4H-SiC:Al ([Al] = 10^19.5 cm⁻³, growth temperature 2000 °C, anion share 1) by our DFT code (r2SCAN) → decimal logarithm of the hole number density per cubic centimetre 18.75, compensating charge density (log10 of the value in cm⁻³) 13.9, solid solubility as log10(atoms/cm³) 20.47, chemical-potential supersaturation -0.899 eV
Ge, doped with 10^20.62 cm⁻³ Ga, grown at 900 °C with 10^−2.5 bar of hydrogen, annealed at 400 °C by VASP (PBEsol) → decimal logarithm of the hole number density per cubic centimetre 20.62, E<sub>A</sub> − E<sub>V</sub> 0.00790 eV, solid solubility as log10(atoms/cm³) 20.96
10^19.4 cm⁻³ Al-doped Si after growth at 1200 °C in 10^−1.5 bar of hydrogen followed by an anneal at 650 °C by VASP (PBEsol) → decimal logarithm of the hole number density per cubic centimetre 19.40, E<sub>A</sub> − E<sub>V</sub> 0.0310 eV, solid solubility as log10(atoms/cm³) 19.69, chemical-potential supersaturation -0.0902 eV
GaSe, doped with 10^17.5 cm⁻³ Zn, grown at 900 °C with anion share 0.65 by VASP (PBEsol with hybrid band edges) → decimal logarithm of the hole number density per cubic centimetre 14.35, solid solubility as log10(atoms/cm³) 18.68, chemical-potential supersaturation -0.496 eV
MoS<sub>2</sub> grown at 1100 °C (anion share 0.86) with Nb at a doping level of 10^20.7 cm⁻³ by HSE06 defect energies with mass action → decimal logarithm of the hole number density per cubic centimetre 20.70, solid solubility as log10(atoms/cm³) 20.68, chemical-potential supersaturation 0.0147 eV
GaSb, doped with 10^19.95 cm⁻³ Zn, grown at 700 °C with anion share 0.7 and 10^−1 bar of hydrogen, annealed at 400 °C by HSE (33% exact exchange) defect energies in mass action → decimal logarithm of the hole number density per cubic centimetre 19.95, compensating charge density (log10 of the value in cm⁻³) 16.48, chemical-potential supersaturation -0.371 eV
GaP with 40% GaAs, doped with 10^18.8 cm⁻³ Be, grown at 1000 °C with anion share 0.4 and 10^0 bar of hydrogen by VASP (PBEsol) → decimal logarithm of the hole number density per cubic centimetre 18.80, solid solubility as log10(atoms/cm³) 20.67, chemical-potential supersaturation -0.869 eV
Ga-doped GeSi (10% Si, [Ga] = 10^20.11 cm⁻³) grown at 800 °C by our DFT code (r2SCAN) → decimal logarithm of the hole number density per cubic centimetre 20.11, chemical-potential supersaturation -0.523 eV
GaSb, doped with 10^18.4 cm⁻³ Be, grown at 450 °C with anion share 0.55 by HSE (33% exact exchange) defect energies in mass action → decimal logarithm of the hole number density per cubic centimetre 18.40, chemical-potential supersaturation -0.324 eV
4H-SiC, doped with 10^17 cm⁻³ Al, grown at 1400 °C with anion share 0.5 and 10^−1 bar of hydrogen, annealed at 1200 °C by HSE06 defect energies in mass action (remark: hydrogen from H2 or its compound with the anion, whichever gives it the lower chemical potential) → decimal logarithm of the hole number density per cubic centimetre 16.39, chemical-potential supersaturation -1.23 eV
SnSe grown at 490 °C (anion share 1) with Tl at a doping level of 10^19.3 cm⁻³ by VASP (PBEsol) → decimal logarithm of the hole number density per cubic centimetre 20.10, E<sub>A</sub> − E<sub>V</sub> 0.00121 eV, compensating charge density (log10 of the value in cm⁻³) 13.38, chemical-potential supersaturation -0.524 eV
GaAs, doped with 10^15.8 cm⁻³ Zn, grown at 875 °C with anion share 0.5 by our DFT code (r2SCAN) → decimal logarithm of the hole number density per cubic centimetre 15.81, E<sub>A</sub> − E<sub>V</sub> 0.0222 eV, compensating charge density (log10 of the value in cm⁻³) 12.34, chemical-potential supersaturation -1.78 eV
tantalum-doped WS<sub>2</sub> with a dopant concentration of 10^20.4 cm⁻³, annealed at 425 °C after growth at 600 °C, an anion share of 0.3 and a hydrogen partial pressure of 10^−3.5 bar by VASP (PBEsol with hybrid band edges) (remark: hydrogen from H2 or its compound with the anion, whichever gives it the lower chemical potential) → decimal logarithm of the hole number density per cubic centimetre 19.49, chemical-potential supersaturation -0.0256 eV
MoTe<sub>2</sub> grown at 800 °C (anion share 0.6) with Nb at a doping level of 10^20.7 cm⁻³ by our DFT code (r2SCAN) → decimal logarithm of the hole number density per cubic centimetre 20.70, E<sub>A</sub> − E<sub>V</sub> 0.0649 eV, solid solubility as log10(atoms/cm³) 21.07, chemical-potential supersaturation -0.175 eV
GaAs, doped with 10^20 cm⁻³ Be, grown at 900 °C with anion share 0.7 by our DFT code (r2SCAN) → decimal logarithm of the hole number density per cubic centimetre 20.00, E<sub>A</sub> − E<sub>V</sub> 0.0202 eV, solid solubility as log10(atoms/cm³) 20.64, chemical-potential supersaturation -0.378 eV
AlAs alloyed with 20% InAs, co-doped with 10^19 cm⁻³ Cd and 10^18.7 cm⁻³ Te and grown at 900 °C with an anion share of 0.73 by VASP (PBEsol with hybrid band edges) → decimal logarithm of the hole number density per cubic centimetre 17.77, solid solubility as log10(atoms/cm³) 19.01, chemical-potential supersaturation -0.00321 eV
4H-SiC, doped with 10^19.4 cm⁻³ Ga, grown at 1525 °C with anion share 1 by VASP (PBEsol with hybrid band edges) → decimal logarithm of the hole number density per cubic centimetre 15.29, chemical-potential supersaturation 0.771 eV
ZnSe grown at 850 °C (anion share 1) with Li at a doping level of 10^17.7 cm⁻³ by our DFT code (r2SCAN) → decimal logarithm of the hole number density per cubic centimetre 17.75, compensating charge density (log10 of the value in cm⁻³) 14.38, chemical-potential supersaturation -0.973 eV
beryllium-doped GaAs containing 40 mol% GaSb, with a dopant concentration of 10^18.85 cm⁻³, grown at 500 °C and anion share 0.5 by HSE (33% exact exchange) defect energies in mass action → decimal logarithm of the hole number density per cubic centimetre 18.85, chemical-potential supersaturation -0.165 eV
Ge, doped with 10^20.21 cm⁻³ B, grown at 450 °C by VASP (PBEsol with hybrid band edges) → decimal logarithm of the hole number density per cubic centimetre 20.20, chemical-potential supersaturation 0.847 eV
crystal of CuInS<sub>2</sub> grown at anion share 1, copper share 1 and a temperature of 350 °C, with sodium doping of 10^15 per cm³ by VASP (PBEsol) → decimal logarithm of the hole number density per cubic centimetre 19.92, compensating charge density (log10 of the value in cm⁻³) 13.65, chemical-potential supersaturation -0.0924 eV
beryllium-doped GaP containing 45 mol% GaAs, with a dopant concentration of 10^18.8 cm⁻³, grown at 900 °C and anion share 0.5 by VASP (PBEsol with hybrid band edges) → decimal logarithm of the hole number density per cubic centimetre 18.80, compensating charge density (log10 of the value in cm⁻³) 15.77, chemical-potential supersaturation -0.427 eV
ZnTe grown at 1000 °C (anion share 0.2) with P at a doping level of 10^17.75 cm⁻³ by our DFT code (r2SCAN) → decimal logarithm of the hole number density per cubic centimetre 18.14, compensating charge density (log10 of the value in cm⁻³) 12.96, solid solubility as log10(atoms/cm³) 20.45, chemical-potential supersaturation -1.28 eV
GaP grown at 1000 °C (anion share 0.5) with Be at a doping level of 10^19 cm⁻³ by HSE (33% exact exchange) defect energies in mass action → decimal logarithm of the hole number density per cubic centimetre 19.00, compensating charge density (log10 of the value in cm⁻³) 16.66, chemical-potential supersaturation -0.192 eV